Within r²SCAN, orthorhombic Dy₆Ni₁₆Si₇ (Pmm2) is found to have a volume of the conventional unit cell of 426.6 Å³ and a number of formula units Z of 1. Within PET-MAD-S 1.6 (machine-learned potential), orthorhombic HfZrNb₂N₄ (Pmm2) is found to have a conventional cell volume of 89.53 Å³ and a number of formula units Z of 1. SrPb3Ti2O8 (Amm2) was studied in GGA-PBEsol, where its cell volume V (28 atoms) equals 383.5 Å³ and its volume per atom equals 13.70 Å³. tetragonal MnAu₄ (I4/m) was studied in GGA-PBEsol, where its cell volume V equals 163.5 Å³, its number of atoms in the cell equals 10 and its volume per atom equals 16.35 Å³. tetragonal Y₂Hf₃TiRh₆ (I4mm) was studied in PET-OMat-S (machine-learned potential), where its unit-cell volume equals 434.3 Å³ and its number of formula units Z equals 2. Within HSE12+SOC, trigonal In₄PSb₃ (P3m1) is found to have a volume of the conventional unit cell (8 atoms) of 258.7 Å³. Within r²SCAN+rVV10, trigonal Cu₄CrSe₅ (P3m1) is found to have a volume of the conventional unit cell (10 atoms) of 194.6 Å³ and a volume per atom of 19.46 Å³. Cu2InGaO4 (P-3m1) was studied in GGA-PBE, where its volume of the unit cell equals 101.8 Å³ and its number of atoms in the cell equals 8. rhombohedral Y₂N (R3̄m) was studied in PBEsol+U, where its unit cell volume (hexagonal axes) equals 182.6 Å³, its number of atoms in the cell equals 9 and its volume per atom equals 20.29 Å³. Within r²SCAN, tetragonal BaIrAl (P4/nmm) is found to have a volume of the unit cell of 169.6 Å³ and a number of formula units Z of 2. cubic Zr₄Rh₄As₃P (P4̄3m) was studied in DFT-LDA, where its unit cell volume equals 212.5 Å³ and its number of formula units Z equals 1. orthorhombic Ba₂AgPaS₅ (Cmc2₁) was studied in r²SCAN+rVV10, where its unit cell volume (Z = 4) equals 949.7 Å³. Within OFR2, tetragonal IrCuGa₄ (P4/mmm) is found to have a unit cell volume of 97.40 Å³, a number of atoms in the cell of 6 and a volume per atom of 16.23 Å³. trigonal CsYCdI₆ (P312) was studied in PBE0-1/3, where its unit cell volume equals 458.5 Å³, its number of formula units Z equals 1 and its volume per atom equals 50.94 Å³. Within r²SCAN, tetragonal MgPd₄Au₃ (I4/mmm) is found to have a volume of the unit cell of 256.3 Å³, a number of formula units Z of 2 and a volume per atom of 16.02 Å³. Ti2AlO (P63/mmc) was studied in r²SCAN, where its cell volume (8 atoms) equals 102.4 Å³. Within GGA-PBE, rhombohedral FeF₃ (remark: not the ground state; doubtful) is found to have a unit cell volume (hexagonal axes, Z = 6) of 325.2 Å³. InAsO4 (Cmcm) was studied in r²SCANh, where its conventional cell volume equals 312.0 Å³ and its number of formula units Z equals 4. orthorhombic YInTe₂ (Amm2) was studied in r²SCAN+rVV10, where its conventional cell volume equals 228.3 Å³ and its number of atoms in the cell equals 8. tetragonal SrTiN₂ (P4/nmm) was studied in r²SCAN, where its cell volume V equals 115.9 Å³ and its number of atoms in the cell equals 8. tetragonal ZnBe₂N₂ (I4̄m2) was studied in BEEF-vdW, where its unit-cell volume equals 189.6 Å³ and its number of atoms in the cell equals 20. Zn3SeTe2 (C222) was studied in Stillinger-Weber (force field), where its volume of the unit cell equals 635.1 Å³ and its number of atoms in the cell equals 24. Within GGA-PBEsol, monoclinic Mg₂PdAuAl (C2/c) is found to have a unit cell volume of 357.4 Å³ and a number of formula units Z of 4. monoclinic Te₄S (C2) was studied in r²SCAN+rVV10, where its unit-cell volume (Z = 6) equals 968.7 Å³ and its volume per atom equals 32.29 Å³. Within r²SCAN, beta-Mg₂V₂O₇ is found to have a conventional cell volume of 265.3 Å³ and a number of atoms in the cell of 22. Within r²SCAN, tetragonal W₁₁ReAlSi₂₃Bi₄ (I4/mmm) is found to have a unit-cell volume (Z = 4) of 2474 Å³. cubic NbNiGe (F4̄3m) was studied in TPSS, where its unit cell volume equals 184.6 Å³ and its number of formula units Z equals 4. marcasite-type RuN₂ was studied in r²SCAN, where its volume of the unit cell equals 53.98 Å³, its number of formula units Z equals 2 and its volume per atom equals 8.997 Å³. Within SCAN, MgHfIrAl (F-43m) is found to have a volume of the conventional unit cell (16 atoms) of 254.2 Å³. Within HSE12+SOC, BaCaSe2 (P63/mmc) is found to have a volume of the unit cell of 246.4 Å³ and a number of atoms in the cell of 8. orthorhombic BaSnSi₂O₆ (Cmcm) was studied in r²SCAN, where its unit-cell volume equals 604.8 Å³ and its number of formula units Z equals 4. Within r²SCAN+D3(BJ), tetragonal Ti₄Ta₃NbTe₄ (I4mm) is found to have a cell volume of 502.1 Å³ and a number of formula units Z of 2.